Simulation summary

Q: What does r2SCAN+D4 give for RhTeI (P3m1)?
A: The volume of the conventional unit cell is 337.7 Å³ and the number of formula units Z is 4.

Task: estimate the LDA result for Rb₂Sb₂STe₃ (P1).
Answer: volume of the conventional unit cell 291.3 Å³ and number of formula units Z 1

Q: What does PBEsol give for La₂HfRh₄Sn₃ (P4̄m2)?
A: The volume of the conventional unit cell (Z = 1) is 212.2 Å³.

Task: estimate the rVV10 result for Ga₂SbI (P3m1).
Answer: volume of the conventional unit cell (Z = 4) 570.0 Å³